DFT results

Crystal & Symmetry & Functional & Remark & E$_{form}$ [eV/atom] & measured \\
\hline
orthorhombic silver niobium oxide & Pbcm, No. 57 & revPBE & - & -1.72 & - \\
NaAlPo$_2$ & I4/mcm, No. 140 & r2SCAN+rVV10 & - & -0.58 & - \\
NbNi2Cu & P4/mmm & PET-OMat-S (machine-learned potential) & - & 0.05 & - \\
intermetallic Ca$_2$PdAl$_3$ & P6$_3$/mmc, No. 194 & DFT (PBEsol) & - & -0.57 & - \\
B11 ZrAg & P4/nmm, No. 129 & r2SCAN+D3 & - & -0.12 & - \\
ordered Ga$_{0.8}$Al$_{0.2}$Sb & R3m, No. 160 & DFT (PBEsol) & - & -0.12 & - \\
RbBaSbSe$_4$ & P2$_1$/m, No. 11 & r2SCAN+rVV10 & - & -1.17 & - \\
Lu3Mn4Ge4 & Immm & DFT (r2SCAN) & - & -0.61 & - \\
Sr3PtN2S2 & P-1 & DFT (r2SCAN) & - & -1.34 & - \\
barium platinum silver oxide Ba$_5$PtAg$_2$O & Cmc2$_1$, No. 36 & DFT (r2SCAN) & - & -0.92 & - \\
Cr6C & C2/m & DFT (r2SCAN) & - & 0.04 & - \\
intermetallic V$_3$Mo$_2$Au & P4/mmm, No. 123 & DFT (r2SCAN) & - & -0.09 & - \\
ordered Ba$_{0.5}$Ca$_{0.5}$Si$_2$ & Pbam, No. 55 & DFT (r2SCAN) & - & -0.34 & - \\
lithium cobalt hydride Li$_5$CoH$_8$ & Cmmm, No. 65 & DFT (r2SCAN) & - & -0.39 & - \\
cobalt aluminum germanide Co$_4$Al$_3$Ge & Im$\bar{3}$m, No. 229 & DFT (r2SCAN) & - & -0.41 & - \\
iron arsenide Fe$_3$As$_2$ & P$\bar{3}$m1, No. 164 & hybrid DFT (HSE06) & doubtful: the cell isn't fully relaxed & 0.12 & - \\
SrCeCuSe$_2$S & Cmcm, No. 63 & r2SCAN+rVV10 & - & -1.83 & - \\
palladium selenide Pd$_4$Se & P$\bar{4}$2$_1$c, No. 114 & DFT (PBEsol) & - & -0.17 & - \\
titanium ruthenium iridium silicide TiRuIr$_2$Si$_5$ & P3m1, No. 156 & PET-OMat-S (machine-learned potential) & - & -0.53 & - \\
cesium potassium thallium selenide CsKTl$_2$Se$_4$ & I4, No. 79 & PET-MAD-S 1.6+D3(BJ) (machine-learned potential) & - & -0.84 & - \\
nickel chromate & Cmcm, No. 63 & DFT (r2SCAN) & - & -1.66 & - \\
SrCaBe2O4 & P21 & r2SCAN+rVV10 & - & -3.04 & - \\
Bi2AuNpO8 & P-1 & DFT (r2SCAN) & - & -1.57 & - \\
Ag$_2$CuNTe$_4$ & P$\bar{4}$2$_1$m, No. 113 & MACE-MPA-0 (machine-learned potential) & doubtful: it relaxed to a cell whose proportions differ from the given one's by over 8% & 0.25 & - \\
intermetallic SrIrZn & P$\bar{6}$m2, No. 187 & DFT (PBEsol) & - & -0.14 & - \\
FrIBr2 & R-3m & r2SCAN+rVV10 & - & -1.11 & - \\
Ca$_3$SiAs$_4$ & Pnma, No. 62 & DFT (r2SCAN) & - & -0.95 & - \\
GeMoO4 & I41md & r2SCAN+U & - & -1.95 & - \\
LiC & Immm & DFT (PBEsol) & - & 0.05 & formation enthalpy -13.9 kcal/mol for Li2C2 \\
RuPtP & F-43m & DFT (r2SCAN) & - & -0.54 & - \\
intermetallic Zr$_2$Cu$_2$Ag & P4/mbm, No. 127 & DFT (r2SCAN) & - & -0.11 & - \\
ordered ZnGa$_{0.5}$Al$_{1.5}$ & P$\bar{3}$m1, No. 164 & optB86b-vdW & - & 0.03 & - \\